Compound; Space group; Functional; Effective mass of electrons [m0]
CaLuNO; Pmma; r2SCAN meta-GGA; 0.36